## cubic Ir₃Ba₂O₉ in I23, (1 1 0) surface plane, O termination above Ir and, on the other side, O termination above O
r2SCAN meta-GGA results
average surface energy: 1.08 J/m^2
mean tensile surface stress τ (in-plane average): 0.1 N/m

## austinite (CaZnAsO₅H), conduction electrons
HSE06 + spin-orbit coupling results
peak relaxation-time-normalized power factor at room temperature: 2.7 ×10¹⁰ W/(m K² s)
peak relaxation-time-normalized power factor at 600 K: 7.4 ×10¹⁰ W/(m K² s)
peak relaxation-time-normalized power factor at 900 K: 13 ×10¹⁰ W/(m K² s)

## ZnBe2Se3 in Cc, interstitial H
DD-RSH-CAM results
(+/−) defect level above the top of the valence band: 1.92 eV
(+/−) defect level below the bottom of the conduction band: 2.06 eV

## orthorhombic ZnAu₂Ba₆ in Fmmm
r2SCAN+rVV10 results
calculated band gap with SOC: 0.00 eV

## cubic Sn₇Ir₃ in Im3̄m
r2SCAN meta-GGA results
real part of the dielectric function at 633 nm: 20
imaginary part of the dielectric function at 633 nm: 19

## LiTbGe in P-62m, dilute Ta solute
r2SCAN meta-GGA results
remark: it replaces Li; 4f moments left out
dissolution energy at saturation: 1.46 eV
ΔV: 4.9 Å³ per solute atom
magnetic moment of the solute atom: 0.9 μ_B

## tetragonal ZnPd₃In₂ in P4/mmm
HSE06 hybrid DFT results
softest optical mode frequency at q = 0 (negative if unstable): 70.43 cm^-1

## BaIr2GaAs in I4mm
HSE06 hybrid DFT results
calculated VBM–CBM gap: 0.00 eV

## ScZr2Cu3 in P4/mmm
r2SCAN meta-GGA results
magnetization M: 0.00 μB per atom

## tetragonal AlAgGeS₄ in I4̄
HSE06 hybrid DFT results
remark: without LO-TO splitting
maximum zone-center phonon frequency (no LO-TO splitting): 432 cm^-1

## monoclinic RuAsTe in P2₁/c
r2SCAN meta-GGA results
D_calc: 8.44 g/cm3
energy above the lowest-energy combination of other phases: -51 meV atom⁻¹
cohesive energy of the solid: 4.28 eV atom⁻¹
experiment: density = 8.58 g/cm³ (arsenopyrite type, 298 K, X-ray density)

## hexagonal AuNi₃ in P6₃/mmc
MACE-MPA-0 (machine-learned potential) results
bulk modulus K: 164 GPa

## Ba4LaNb3O12 in Fmm2
HSE06 hybrid DFT results
highest Nb on-site moment magnitude within atom-centered spheres: 0.39 μ_B

## beta-GaS
r2SCAN+rVV10 results
ab-plane effective electron mass: 0.45 m₀
electron effective mass along c: 0.77 m₀

## trigonal Y₃AsS₂ in P3̄m1, (112̄0) surface plane, 7.9 Å film
DFT (PBEsol) results
work function Φ: 3.15 eV

## hexagonal AlTi₄C₂Sb in P6̄m2
r2SCAN meta-GGA results
11 component of the elastic stiffness tensor in Voigt notation: 275 GPa
12 component of the elastic stiffness tensor in Voigt notation: 94.6 GPa
13 component of the elastic stiffness tensor in Voigt notation: 72.7 GPa
33 component of the elastic stiffness tensor in Voigt notation: 277 GPa
44 component of the elastic stiffness tensor in Voigt notation: 105 GPa